Calculated properties

Within r²SCAN shifted to the HSE06 gap, rhombohedral Ca$_{2}$NF (calcium nitride fluoride) [R3m, no. 160] is found to have a static refractive index n(0) of 2.02, an electronic dielectric constant of 4.09, an index of refraction at 589 nm of 2.13, a long-wavelength birefringence of 0.054, a Δn(589 nm) of 0.086 and a ν$_{d}$ of 11.
Within r²SCAN+rVV10 shifted to the HSE06 gap, rhombohedral HgCd$_{4}$S$_{5}$ [R3m, no. 160] is found to have a static refractive index n(0) of 2.41, an electronic dielectric constant of 5.82, an index of refraction at 589 nm of 2.55, a long-wavelength birefringence of 0.022, a Δn(589 nm) of 0.073 and a direct absorption edge (α = 1 μm⁻¹) of 1.57 eV.